First-principles data

[r2SCAN] Ta₂Li₈O₉ [P1̄]: bulk modulus K = 108 GPa
[r2SCAN+rVV10] MnMoSe4 [P-6m2], at 300 K: v_median of heat carriers along the axis of smallest κ = 1.3 km s⁻¹, median lifetime of heat-carrying phonons along the direction of lowest thermal conductivity = 130 ps
[r2SCAN+rVV10 with HSE06 band edges] K2NiF4-type rubidium tetrachlorocadmate, Ag substituting for Cd: zero-phonon line for electron capture in charge state 0 = 2.71 eV, Franck–Condon shift for electron capture at charge 0 = 0.90 eV, average phonon energy for electron capture in charge state 0 = 28 meV, lower limit of the Huang-Rhys parameter for electron capture at q = 0 = 32.3, classical electron capture barrier ΔE_b (initial charge 0) = 0.91 eV, luminescence band maximum for radiative capture of an electron by the defect with charge 0 = 1.81 eV
[r2SCAN+D3(BJ)] Re₂TiS₄Se₂ [P3m1], at 1 GPa: electronic density of states near the Fermi level (within about 0.2 eV) = 0.554 states/eV per atom
[r2SCAN] orthorhombic perovskite strontium hafnate [Pnma]: splitting between the lowest and next conduction bands at the conduction band minimum = 0.04 eV, closest approach in energy of the top valence band to the next lower band around the VBM = 0.00 eV, minimum eigenvalue of the hole effective-mass tensor = 3.19 m₀, effective hole mass m_h* along the direction of largest mass = 4.07 m₀, abs(E_v↑ − E_v↓) = 0.00 eV, splitting between the top two valence bands at the VBM = 0.04 eV
[HSE06 + spin-orbit coupling] La₂LiHO₃ [Immm], mobile electrons: thermoelectric power (TEP) at 900 K with doping of 1e+18 per cubic centimetre = -634 uV/K, thermoelectric power (TEP) at 900 K with doping of 1e+19 per cubic centimetre = -436 uV/K, thermoelectric power (TEP) at 900 K with doping of 1e+20 per cubic centimetre = -241 uV/K, thermoelectric power (TEP) at 900 K with doping of 1e+21 per cubic centimetre = -69 uV/K
[r2SCAN] Sn₂Sc₂Sr₂O [I4/mmm]: ratio of absorption cross-section to particle volume for a small sphere suspended in water at wavelengths of 400 to 700 nm = 15 μm²/μm³, ratio of absorption cross-section to particle volume for a small sphere suspended in water at wavelengths of 700 to 1350 nm = 5.6 μm²/μm³
[r2SCAN] Fe2IrPt [Cmmm]: Fe–Ir nearest-neighbor distance = 2.64 Å, Fe–Pt nearest-neighbor distance = 2.64 Å
[r2SCAN] PtNiTa [C2/m], 2 + 2 superlattice: electronic density of states near the Fermi level (within about 0.4 eV) = 0.406 states/eV per atom
[PET-OMat-S (machine-learned potential)] Co₅Ca [P6/mmm]: enthalpy of formation = 0.09 eV per atom
[HSE06] InBaAsO [Pmc2₁]: high-frequency relative permittivity = 5.93, index of refraction = 2.44, n_max − n_min = 0.448, electronic zero-frequency reflectivity R(0) = 0.175, electronic polarizability volume = 16.5 Å³ per formula unit
[PBEsol] FeIr₄ [R3̄m]: stiffness matrix element C13 = 159.1 GPa, stiffness matrix element C33 = 640.4 GPa, stiffness matrix element C44 = 178.5 GPa, largest on-site spin moment = 2.404 μB, Poisson's ratio from the Hill-averaged bulk and shear moduli = 0.241, polycrystalline P-wave velocity = 5.495 km s⁻¹
[r2SCAN] Y2In3Si [Pmm2]: real permittivity ε′ at 633 nm = -1.7, imaginary part of the dielectric constant at a wavelength of 633 nm = 25
[r2SCAN+D3(BJ)+SOC] Pt₅Se₈Te₂ [P3̄m1], neutral native Pt interstitial, 45-atom cell: electronic density of states near the Fermi level (within about 0.4 eV) = 0.293 states/eV per atom
[r2SCAN] Zr₂Sc₂SbAs [I4mm]: (ρλ)_max (worst transport axis) = 32.7 ×10⁻¹⁶ Ω m²
[r2SCAN] Ga₂AuBaSi [Imm2]: mean atomic volume = 21.8 Å³/atom
[r2SCAN+rVV10] Ga₂NaRbCl₈ [R3̄]: calculated E_gap = 5.20 eV
[r2SCAN] Ti₉O₁₇ [Cm]: area-averaged γ of the equilibrium crystal shape (ECS) = 0.60 J/m2, fractional area of the dominant set of symmetry-equivalent faces on the Wulff polyhedron = 57 %, flatness of the Wulff construction = 2.37, elongation of the Wulff polyhedron = 1.35, Wulff crystal sphericity = 0.74, formation energy at a particle size of 5 nm = -3.184 eV per atom
[r2SCAN] Sn₂In [C2/m]: enthalpy of formation = 0.16 eV per atom
[r2SCAN + spin-orbit coupling] AlGaMgTe₄ [I4̄], p-type carriers: maximum power factor divided by relaxation time at 300 K = 8.2 ×10¹⁰ W/(m K² s), maximum power factor divided by relaxation time at 600 K = 23 ×10¹⁰ W/(m K² s), maximum power factor divided by relaxation time at 900 K = 37 ×10¹⁰ W/(m K² s)
[PBEsol] β-cristobalite silica [I4̄2d]: stiffness matrix element C33 = 82.22 GPa, stiffness matrix element C44 = 19.82 GPa, Poisson's ratio from the Hill-averaged bulk and shear moduli = 0.044, polycrystalline P-wave velocity = 5.235 km s⁻¹, transverse wave speed c_T in a polycrystalline solid = 3.616 km s⁻¹, Debye temperature Θ_D from the average sound velocity = 471.5 K; vs experiment: SiO2 (amorphous): Poisson's ratio = 0.17; SiO2 (amorphous, vitreous silica): transverse speed of sound = 3750 m/s (ultrasonics); SiO2 (quartz, P3121): longitudinal speed of sound = 5736 m/s; SiO2 (α, P3121): Debye temperature = 572 K (calorimetric, from low-temperature specific heat)
[r2SCAN with HSE06 band edges] Y₂CaO₄ [Cmcm], Ca antisite on the Y site (remark: further charges may be stable): zero-phonon line for electron capture in charge state 0 = 3.75 eV, Franck–Condon shift for electron capture at charge 0 = 1.18 eV, average phonon energy for electron capture in charge state 0 = 51 meV, lower limit of the Huang-Rhys parameter for electron capture at q = 0 = 23.1, classical electron capture barrier ΔE_b (initial charge 0) = 1.40 eV, luminescence band maximum for radiative capture of an electron by the defect with charge 0 = 2.57 eV
[r2SCAN+rVV10] ZrBa₆S₈ [Fm3̄m]: bulk modulus K = 45 GPa
[r2SCAN] Pd4SbAs [Cmc21]: DOS(E_F) (with SOC) = 0.27 per eV per atom
[r2SCAN+U] Ruddlesden-Popper dicalcium manganate [I4₁/acd]: average on-site force constant of Ca = 125 N/m, average on-site force constant of Mn = 468 N/m, average on-site force constant of O = 195 N/m
[r2SCAN+rVV10 with HSE06 band edges] cubic FeCo(110)/rhombohedral barium hexafluorogermanate (011̄2) interface (remark: this method failed a lab check: a barrier's change between two metals on one substrate): n-type barrier height = 1.96 eV, p-type barrier height = 6.59 eV
[PET-OMat-S (machine-learned potential)] ZnCo₂Lu₃ [P4/mmm]: stiffness matrix element C44 = 45.09 GPa, Poisson's ratio from the Hill-averaged bulk and shear moduli = 0.271, polycrystalline P-wave velocity = 3.492 km s⁻¹, transverse wave speed c_T in a polycrystalline solid = 1.958 km s⁻¹, Debye temperature Θ_D from the average sound velocity = 244.1 K
[r2SCAN] AlGaNSb [R3m]: electronic density of states near the Fermi level (within about 0.2 eV) = 0.197 states/eV per atom
[r2SCAN] BaGe₂F₆ [C2/c], (111̄) surface plane, outermost layer F, subsurface F (out of GeF), Ge (out of GeF) and F, from the bulk band edges: surface ionization energy = 6.79 eV
[r2SCAN+rVV10 and r2SCAN] Bi₃SbS₆ [P2₁/m]: average ħω_LO = 25 meV
[r2SCAN+rVV10] AlY₃Te₆ [Cmc2₁]: mean atomic volume = 32.2 Å³/atom
[r2SCAN] Pd₄La₃Ge₂ [C2/m]: interband part of Im ε(ω) at a photon energy of 3 eV = 9.9, interband part of Im ε(ω) at a photon energy of 5 eV = 7.4